- orthorhombic Be4NaP3 in Amm2, element: Na: a learned potential, harmonic, on a structure that the potential relaxed and DFT didn't upper-to-lower edge frequency ratio of the lowest phonon band gap (machine-learning potential, 1 if no gap) 1, MLIP zero-point energy E_ZPE 62.5 meV atom⁻¹, vibrational entropy at 298 K from a machine-learning potential 155.2 J/(mol K), sodium phonon band centre from a machine-learned interatomic potential 139 cm-1
- hexagonal AgRbSe in P63/mmc, element: Rb: a learned potential, harmonic, on a structure that the potential relaxed and DFT didn't upper-to-lower edge frequency ratio of the lowest phonon band gap (machine-learning potential, 1 if no gap) 1.27, MLIP zero-point energy E_ZPE 18.2 meV atom⁻¹, vibrational entropy at 298 K from a machine-learning potential 140.7 J/(mol K), rubidium phonon band centre from a machine-learned interatomic potential 79 cm-1, one-dimensional root-mean-square displacement of rubidium at 298 K (MLIP) 0.134 Å
- tetragonal Al2NaKSe4 in I422, element: Na: a learned potential, harmonic, on a structure that the potential relaxed and DFT didn't upper-to-lower edge frequency ratio of the lowest phonon band gap (machine-learning potential, 1 if no gap) 1.38, MLIP zero-point energy E_ZPE 32.5 meV atom⁻¹, vibrational entropy at 298 K from a machine-learning potential 288.0 J/(mol K), sodium phonon band centre from a machine-learned interatomic potential 80 cm-1, one-dimensional root-mean-square displacement of sodium at 298 K (MLIP) 0.330 Å
- gamma-potassium nitrate (KNO3): PET-MAD, harmonic (on a structure that the potential relaxed and DFT didn't) upper-to-lower edge frequency ratio of the lowest phonon band gap (machine-learning potential, 1 if no gap) 3.93, MLIP zero-point energy E_ZPE 87.9 meV atom⁻¹, vibrational entropy at 298 K from a machine-learning potential 128.0 J/(mol K), harmonic heat capacity at 298 K by a learned potential 84.5 J/(mol K); vs experiment: KNO3 (Pnma): heat capacity = 95.95 J/(mol K) (295.92 K); KNO3 (niter, Pnma): standard entropy = 31.81 cal/(mol K) (298.15 K)
- tetragonal PtSi39 in I-4, element: Pt: PET-MAD, harmonic, on a structure that the potential relaxed and DFT didn't upper-to-lower edge frequency ratio of the lowest phonon band gap (machine-learning potential, 1 if no gap) 1, MLIP zero-point energy E_ZPE 59.5 meV atom⁻¹, vibrational entropy at 298 K from a machine-learning potential 800 J/(mol K), platinum phonon band centre from a machine-learned interatomic potential 112 cm-1, mean force constant of Pt from a machine-learned potential 237 N/m, one-dimensional root-mean-square displacement of platinum at 0 K (MLIP) 0.0328 Å
- tetragonal Ag4RbTe3 in P4/mmm, element: Rb: PET-MAD, harmonic (on a structure that the potential relaxed and DFT didn't) upper-to-lower edge frequency ratio of the lowest phonon band gap (machine-learning potential, 1 if no gap) 1, MLIP zero-point energy E_ZPE 14.4 meV atom⁻¹, vibrational entropy at 298 K from a machine-learning potential 424.8 J/(mol K), harmonic heat capacity at 298 K by a learned potential 196.8 J/(mol K), rubidium phonon band centre from a machine-learned interatomic potential 66 cm-1, one-dimensional root-mean-square displacement of rubidium at 298 K (MLIP) 0.163 Å
- IrAl2 in Fm-3m: a learned potential, harmonic, on a structure that the potential relaxed and DFT didn't upper-to-lower edge frequency ratio of the lowest phonon band gap (machine-learning potential, 1 if no gap) 1.47, MLIP zero-point energy E_ZPE 40.4 meV atom⁻¹, vibrational entropy at 298 K from a machine-learning potential 86.1 J/(mol K)
- orthorhombic Cs2CN4 in Pnma: a learned potential, harmonic, on a structure that the potential relaxed and DFT didn't upper-to-lower edge frequency ratio of the lowest phonon band gap (machine-learning potential, 1 if no gap) 3.39, MLIP zero-point energy E_ZPE 74.3 meV atom⁻¹, vibrational entropy at 298 K from a machine-learning potential 258.3 J/(mol K)